{"compound": "TmZr2Pd9", "space_group": "P4/mmm", "method": "r²SCAN", "cell volume [Å³]": 194.3, "number of formula units Z": 1}
{"compound": "In2Ta3Se6", "space_group": "R32", "method": "r²SCAN", "cell volume (hexagonal axes) [Å³]": 812.8, "number of atoms in the cell": 33}